DFT results

Q: What does r2SCAN+rVV10 give for C7H7CaNO6 [No. 15]?
A: The energy above hull is 149 meV/atom, the cohesive energy is 5.18 eV/atom and the density is 1.80 g/cm³.

Task: estimate the r2SCAN+rVV10 result for C11H16Cu3N6OS3 [No. 2].
Answer: energy above hull 258 meV/atom, cohesive energy 4.43 eV/atom and density 2.02 g/cm³

Q: What does r2SCAN+rVV10 give for Rb2DyTmSe4 [No. 10] (remark: 4f levels left out)?
A: The energy above hull is 1 meV/atom and the density is 5.74 g/cm³.

Q: What does r2SCAN give for PuGeF7 [No. 4]?
A: The energy above hull is 0.0 meV/atom, the cohesive energy is 4.80 eV/atom, the density is 5.75 g/cm³ and the formation energy with spin-orbit coupling is -3.311 eV/atom.

Task: estimate the r2SCAN+rVV10 result for Rb3Ca2Br3Cl4 [No. 71].
Answer: energy above hull 45 meV/atom, cohesive energy 3.76 eV/atom and density 2.92 g/cm³

Q: What does r2SCAN+U give for Ba4CaCu2V4F28 [No. 5]?
A: The energy above hull is 23 meV/atom and the density is 4.39 g/cm³.

Q: What does r2SCAN+rVV10 give for PdTe2Se4I2 [No. 2]?
A: The energy above hull is 23 meV/atom, the cohesive energy is 2.70 eV/atom, the density is 5.53 g/cm³ and the formation energy with spin-orbit coupling is -0.122 eV/atom.

Q: What does r2SCAN give for Na6BiF12 [No. 2]?
A: The energy above hull is 80 meV/atom, the cohesive energy is 3.50 eV/atom, the density is 3.61 g/cm³ and the formation energy with spin-orbit coupling is -2.457 eV/atom.